Computed values

Cs<sub>2</sub>Sn<sub>2</sub>O<sub>3</sub> [I2<sub>1</sub>3], wavelength: 355, thickness: 2000, diameter: 50, bias: 3, gap: HSE06, bands: semilocal by AMSET (on r2SCAN's bands) → mobility of electrons in the photodiode 29.4 cm²/(V s), mobility of holes in the photodiode 58.3 cm²/(V s)
BaLaCuTe<sub>3</sub> [Pnma] by AMSET (on r2SCAN's bands) → mobility of electrons in the photodiode 25.7 cm²/(V s), mobility of holes in the photodiode 18.6 cm²/(V s)